Simulation summary

r²SCAN + spin-orbit coupling run on Sr₃Si₂As₄ (C2/c, #15) (remark: The undoped crystal's own electrons and holes change the coefficient by 10 μV/K or more up to 10¹⁸ per cm³ at 900 K, and the second set's often at heavier doping and lower temperature too. Those values hang on the gap, and on giving electrons and holes the same relaxation time. r2SCAN usually makes a gap too narrow. HSE06 gives these bands a gap of 1.47 eV) finished: intrinsic electrical conductivity divided by the relaxation time at 600 K = 6.7e-05 ×10¹⁸ per Ω m s, intrinsic electrical conductivity divided by the relaxation time at 900 K = 0.0065 ×10¹⁸ per Ω m s
HSE06 + spin-orbit coupling run on KZn₄P₃ (R3̄m, #166) finished: intrinsic electrical conductivity divided by the relaxation time at 600 K = 0.00016 ×10¹⁸ per Ω m s, intrinsic electrical conductivity divided by the relaxation time at 900 K = 0.013 ×10¹⁸ per Ω m s
HSE06 + spin-orbit coupling run on Ba2SnSbP (P21/m) finished: intrinsic electrical conductivity divided by the relaxation time at 300 K = 0.026 ×10¹⁸ per Ω m s, intrinsic electrical conductivity divided by the relaxation time at 600 K = 0.56 ×10¹⁸ per Ω m s, intrinsic electrical conductivity divided by the relaxation time at 900 K = 1.9 ×10¹⁸ per Ω m s
r²SCAN + spin-orbit coupling run on NbRuP (Pnma) (remark: The undoped crystal's own electrons and holes change the coefficient by 10 μV/K or more up to 10²¹ per cm³ at 300 K, up to 10²¹ at 600 K and up to 10²¹ at 900 K, and the second set's often at heavier doping and lower temperature too. Those values, of which some even have their sign reversed, hang on the overlap, and on giving electrons and holes the same relaxation time. r2SCAN can close a real gap. HSE06 gives these bands no gap) finished: undoped conductivity σ along lattice vector c divided by scattering time τ at 300 K = 45 ×10¹⁸ per Ω m s, undoped conductivity σ along lattice vector c divided by scattering time τ at 600 K = 48 ×10¹⁸ per Ω m s, undoped conductivity σ along lattice vector c divided by scattering time τ at 900 K = 53 ×10¹⁸ per Ω m s
HSE06 + spin-orbit coupling run on silicon monotelluride (Cm, #8) finished: electrical conductivity per relaxation time σ/τ of the undoped material in its most conductive direction at 600 K = 0.0033 ×10¹⁸ per Ω m s, electrical conductivity per relaxation time σ/τ of the undoped material in its most conductive direction at 900 K = 0.12 ×10¹⁸ per Ω m s, undoped σ/τ along the second-best conducting axis at 600 K = 0.00092 ×10¹⁸ per Ω m s, undoped σ/τ along the second-best conducting axis at 900 K = 0.033 ×10¹⁸ per Ω m s, lowest principal conductivity over scattering time at 600 K without doping = 0.00022 ×10¹⁸ per Ω m s, lowest principal conductivity over scattering time at 900 K without doping = 0.0080 ×10¹⁸ per Ω m s
HSE06 + spin-orbit coupling run on tin(II) telluride (Pnma, #62) finished: intrinsic electrical conductivity divided by the relaxation time at 600 K = 0.20 ×10¹⁸ per Ω m s, intrinsic electrical conductivity divided by the relaxation time at 900 K = 1.1 ×10¹⁸ per Ω m s
r²SCAN + spin-orbit coupling run on molybdenum sulfide selenide (P6̄m2, #187) (remark: The undoped crystal's own electrons and holes change the coefficient by 10 μV/K or more up to 10¹⁸ per cm³ at 600 K and up to 10¹⁹ at 900 K, and the second set's often at heavier doping and lower temperature too. Those values hang on the gap, and on giving electrons and holes the same relaxation time. r2SCAN usually makes a gap too narrow. HSE06 gives these bands a gap of 0.97 eV) finished: intrinsic electrical conductivity divided by the relaxation time at 600 K = 0.015 ×10¹⁸ per Ω m s, intrinsic electrical conductivity divided by the relaxation time at 900 K = 0.20 ×10¹⁸ per Ω m s
HSE06 + spin-orbit coupling run on ZrSe2S (P21/m) finished: intrinsic electrical conductivity divided by the relaxation time at 600 K = 0.00012 ×10¹⁸ per Ω m s, intrinsic electrical conductivity divided by the relaxation time at 900 K = 0.012 ×10¹⁸ per Ω m s
HSE06 + spin-orbit coupling run on Sr₃BiAs (Pmmn, #59) finished: intrinsic electrical conductivity divided by the relaxation time at 600 K = 0.00056 ×10¹⁸ per Ω m s, intrinsic electrical conductivity divided by the relaxation time at 900 K = 0.020 ×10¹⁸ per Ω m s
r²SCAN + spin-orbit coupling run on MgCd3O4 (P-43m) (remark: The undoped crystal's own electrons and holes change the coefficient by 10 μV/K or more up to 10¹⁸ per cm³ at 600 K and up to 10¹⁹ at 900 K, and the second set's often at heavier doping and lower temperature too. Those values, of which some even have their sign reversed, hang on the gap, and on giving electrons and holes the same relaxation time. r2SCAN usually makes a gap too narrow. HSE06 gives these bands a gap of 1.83 eV) finished: intrinsic electrical conductivity divided by the relaxation time at 600 K = 0.0043 ×10¹⁸ per Ω m s, intrinsic electrical conductivity divided by the relaxation time at 900 K = 0.11 ×10¹⁸ per Ω m s
r²SCAN + spin-orbit coupling run on CaMg₅Bi₄ (P3̄m1, #164) (remark: The undoped crystal's own electrons and holes change the coefficient by 10 μV/K or more up to 10¹⁹ per cm³ at 300 K, up to 10²⁰ at 600 K and up to 10²⁰ at 900 K, and the second set's often at heavier doping and lower temperature too. Those values, of which some even have their sign reversed, hang on the gap, and on giving electrons and holes the same relaxation time. r2SCAN usually makes a gap too narrow. HSE06 gives these bands no gap) finished: intrinsic electrical conductivity divided by the relaxation time at 300 K = 1.1 ×10¹⁸ per Ω m s, intrinsic electrical conductivity divided by the relaxation time at 600 K = 3.7 ×10¹⁸ per Ω m s, intrinsic electrical conductivity divided by the relaxation time at 900 K = 7.0 ×10¹⁸ per Ω m s
HSE06 + spin-orbit coupling run on Cu₂HgSiTe₃Se (Cm, #8) finished: electrical conductivity per relaxation time σ/τ of the undoped material in its most conductive direction at 300 K = 1.4e-05 ×10¹⁸ per Ω m s, electrical conductivity per relaxation time σ/τ of the undoped material in its most conductive direction at 600 K = 0.012 ×10¹⁸ per Ω m s, electrical conductivity per relaxation time σ/τ of the undoped material in its most conductive direction at 900 K = 0.16 ×10¹⁸ per Ω m s, undoped σ/τ along the second-best conducting axis at 300 K = 8.5e-06 ×10¹⁸ per Ω m s, undoped σ/τ along the second-best conducting axis at 600 K = 0.0076 ×10¹⁸ per Ω m s, undoped σ/τ along the second-best conducting axis at 900 K = 0.10 ×10¹⁸ per Ω m s